Calculated properties

## Ca<sub>2</sub>K<sub>2</sub>PAs in P4mm
rMS-RPBEl results
volume of the unit cell (6 atoms): 206.7 Å³
volume per atom: 34.45 Å³

## SnGaBr<sub>3</sub> in R-3
optB86b-vdW results
unit-cell volume (hexagonal axes, 30 atoms): 1042 Å³

## AlGa<sub>3</sub>N<sub>2</sub>As<sub>2</sub> in R3m
r²SCAN+rVV10 results
unit cell volume (hexagonal axes): 395.7 Å³
number of formula units Z: 3

## TiLiO<sub>2</sub> in P4/mmm
LDA+U results
volume of the conventional unit cell: 33.15 Å³
number of formula units Z: 1

## LiAgCl2 in P4/mmm
PET-MAD-S 1.6 (machine-learned potential) results
conventional cell volume (4 atoms): 80.10 Å³

## GaRbPH in P3m1
MS2 results
conventional cell volume: 86.86 Å³
number of formula units Z: 1

## PbLiI<sub>3</sub> in Pm-3m
PBE results
cell volume V: 255.4 Å³
number of formula units Z: 1

## BaZnPF in P4/nmm
PBEsol+D3(BJ) results
volume of the unit cell (Z = 2): 152.7 Å³

## FeBi<sub>2</sub>InO<sub>6</sub> in R3
PET-OMat-S (machine-learned potential) results
conventional cell volume (hexagonal axes): 417.6 Å³
number of atoms in the cell: 30

## SnGeSb2Te5 in Cm
r2SCAN results
unit cell volume (Z = 2): 594.8 Å³
volume per atom: 33.04 Å³

## AlGe3N5 in C2/m
r2SCAN results
volume of the unit cell (Z = 12): 1291 Å³

## V<sub>4</sub>Li<sub>5</sub>O<sub>12</sub>F in P2<sub>1</sub>/c
r²SCAN+rVV10 results
unit cell volume: 451.0 Å³
number of atoms in the cell: 44

## Ca2SnO4 in Pbam
r2SCAN results
volume of the conventional unit cell (Z = 2): 182.3 Å³

## Au<sub>4</sub>Ta in I4/m
HSE06 results
cell volume V: 172.5 Å³
number of formula units Z: 2

## Rb2SeCl6 in Fm-3m
PET-OMAD-S (machine-learned potential) results
unit cell volume (Z = 4): 989.9 Å³
volume per atom: 27.50 Å³

## Ni<sub>2</sub>La<sub>3</sub>S<sub>6</sub> in I4/mmm
r2SCAN results
unit cell volume: 483.1 Å³
number of atoms in the cell: 22
volume per atom: 21.96 Å³